Task: estimate the r2SCAN result for CaCuSn3 intermetallic in Cmmm.
Answer: ε″ (interband, 3 eV) 13 and ε″ (interband, 5 eV) 6.6

Q: What does r2SCAN give for MnCoGe in Pnma?
A: The orientation-averaged linear CTE (100 K) is 7.3 ppm/K, the orientation-averaged linear CTE (200 K) is 11.2 ppm/K, the orientation-averaged linear CTE (300 K) is 12.4 ppm/K, the orientation-averaged linear CTE (400 K) is 13.0 ppm/K, the orientation-averaged linear CTE (500 K) is 13.3 ppm/K and the orientation-averaged linear CTE (700 K) is 13.7 ppm/K.

Task: estimate the r2SCAN result for HgAg2GeTeSe3 in P1.
Answer: V/N 27.5 Å³/atom

Task: estimate the MACE-MPA-0 (machine-learned potential) result for VAl2AsO8 in F-43m.
Answer: V/N 11.2 Å³/atom

Q: What does r2SCAN give for CePd5Al2 intermetallic in I4/mmm?
A: The intraband plasma frequency is 3.48 eV, the rms Fermi velocity ⟨v_F²⟩^(1/2) is 3.79 ×10⁵ m/s, the product of electrical resistivity ρ and carrier mean free path λ is 20.1 ×10⁻¹⁶ Ω m², the lowest plasma frequency ωp is 2.77 eV, the largest principal plasma frequency is 3.79 eV and the product of resistivity and electron mean free path along the most favourable axis is 16.7 ×10⁻¹⁶ Ω m².

Task: estimate the r²SCAN+rVV10 result for BaAgAs (barium silver arsenide) in P63/mmc (for T = 300 K).
Answer: phonon frequency below which 50% of the heat is carried for a grain size of 100 nm 56 1/cm and phonon frequency below which 90% of the heat is carried for a grain size of 100 nm 91 1/cm

Q: What does r²SCAN+rVV10 give for C12H18N2O2 in P21/c?
A: The mean Bader charge on carbon atoms is 0.37 e, the mean Bader charge on hydrogen atoms is 0.03 e, the mean Bader charge on oxygen atoms is -1.24 e and the mean Bader charge on nitrogen atoms is -1.29 e.

Q: What does r²SCAN+rVV10 give for amorphous Ta–Ti–O (26.3 at.% Ta, 2.6 at.% Ti and 71.1 at.% O) (remark: a learned potential made the glass)?
A: The dens. is 7.27 g/cm³.

Q: What does HSE06 give for the point defect As(Te) in Cs2Te2 (cesium telluride) in Pbam?
A: The (+/0) charge transition level above the VBM is 0.07 eV, the donor ionization energy (+/0) is 1.76 eV, the acceptor ionization energy (0/-) is 0.93 eV and the (0/-) charge transition level below the CBM is 0.90 eV.

Q: What does r²SCAN+rVV10 give for ZrSnSe4 in P2/m?
A: The E_exf is 17.8 meV Å⁻², the E_exfol/atom is 76 meV atom⁻¹, the density of states D(EF) of the free-standing layer is 0.11 per eV per atom, the band overlap energy of an isolated layer is 0.07 eV and the work function of the layer is 6.17 eV.

Q: What does r²SCAN+rVV10 give for In6SnBi4 intermetallic in P-6m2?
A: The theoretical band gap is 0.00 eV.

Task: estimate the HSE06 with spin–orbit coupling result for holes in LiZnN in F-43m.
Answer: (PF/τ)_max (300 K) 19 ×10¹⁰ W/(m K² s), (PF/τ)_max (600 K) 52 ×10¹⁰ W/(m K² s) and (PF/τ)_max (900 K) 90 ×10¹⁰ W/(m K² s)

Q: What does r2SCAN give for the (110) surface plane of B2 OsTi in Pm-3m?
A: The work function φ is 4.72 eV.

Q: What does r²SCAN+rVV10 give for CsY(SeO3)Cl2 in P21/c?
A: The specific heat capacity at constant volume cV (T = 298 K) is 0.402 J g⁻¹ K⁻¹.

Task: estimate the r2SCAN result for VPd12Te3 in P4/mmm.
Answer: partial DOS of V 3d states at EF per eV and V atom 1.51, partial DOS of Pd 4d states at EF per eV and Pd atom 0.75, partial DOS of Te 5s states at EF per eV and Te atom 0.063 and partial DOS of Te 5p states at EF per eV and Te atom 1.04

Task: estimate the r²SCAN with spin–orbit coupling result for hole carriers in Ag2InAlO4 (silver indium aluminum oxide) in P-3m1 (remark: The undoped crystal's own electrons and holes change the coefficient by 10 μV/K or more up to 10¹⁸ per cm³ at 900 K, and the second set's often at heavier doping and lower temperature too. Those values hang on the gap, and on giving electrons and holes the same relaxation time. r2SCAN usually makes a gap too narrow. HSE06 gives these bands a gap of 2.03 eV).
Answer: (PF/τ)_max (300 K) 48 ×10¹⁰ W/(m K² s), (PF/τ)_max (600 K) 76 ×10¹⁰ W/(m K² s) and (PF/τ)_max (900 K) 96 ×10¹⁰ W/(m K² s)

Q: What does r2SCAN give for SrCaCl2F2 in P4/nmm?
A: The shortest Ca–F bond length is 2.38 Å, the shortest Sr–F bond length is 2.47 Å, the shortest Ca–Cl bond length is 2.94 Å and the shortest Sr–Cl bond length is 3.05 Å.

Task: estimate the LDA result for YTeBr in P4/nmm (remark: doubtful).
Answer: direction-averaged hole mass mh (harmonic mean) 0.354 m_0

Q: What does r²SCAN+rVV10 give for SrAgTe2Se4 in I-42m?
A: The intraband plasma frequency is 3.12 eV, the rms Fermi velocity ⟨v_F²⟩^(1/2) is 5.95 ×10⁵ m/s, the product of electrical resistivity ρ and carrier mean free path λ is 31.7 ×10⁻¹⁶ Ω m², the lowest plasma frequency ωp is 2.99 eV, the largest principal plasma frequency is 3.19 eV and the product of resistivity and electron mean free path along the most favourable axis is 31.4 ×10⁻¹⁶ Ω m².

Q: What does SevenNet-0 (machine-learned potential) give for Rh2NiZn4 in I4/mmm?
A: The V/N is 14.9 Å³/atom.

Q: What does HSE06 give for Zn4BeS3Se2 in R3m?
A: The ΔEf is -0.91 eV/atom.

Task: estimate the GFN1-xTB (tight binding) result for niobium trisulfide-I (remark: doubtful).
Answer: V/N 16.2 Å³/atom

Q: What does r2SCAN give for SnNa2GeO4 in Pmn21?
A: The m*h,a is 0.41 m_0, the b-axis hole effective mass is 1.7 m_0 and the hole effective mass along [001] is 36 m_0.

Q: What does r²SCAN+U give for NiSr2SbO6 in I4/m (for T = 300 K)?
A: The cubic anharmonic force as a percentage of the harmonic force at classical thermal displacements is 17, the 4ph percentage of the scattering rate of heat-carrying modes is 10 and the percentage of κ_lat carried by phonon coherences is 11.